Calculated properties

germanium/AlxGa1−xAs (x = 0.25) heterojunction grown on Ge(110); HSE06+SOC; hole barrier from the first layer into the second 0.737 eV; theoretical first layer's gap 0.716 eV; theoretical second layer's gap 1.63 eV
CuZnBi (Cmcm); vdW-DF2; theoretical band gap 0.00 eV